Simulation summary

Q: What does G0W0+BSE give for ordered Zr0.75Ti0.25O2 (space group P-43m)?
A: The electron–hole binding energy of the lowest direct excitonic state is 0.572 eV, the lowest bright exciton energy is 4.840 eV and the RI at 589 nm (incl. excitons) is 2.333.

Q: What does DD-RSH-CAM give for selenium on the phosphorus site in ordered Sr0.5Ca0.5P (space group P-62m) (4h site at (1/3, 2/3, 0.31))?
A: The ε(0/1+) − Ev is 0.32 eV, the Ec − ε(0/1+) is 1.02 eV, the ε(1-/0) − Ev is 0.61 eV and the Ec − ε(1-/0) is 0.73 eV.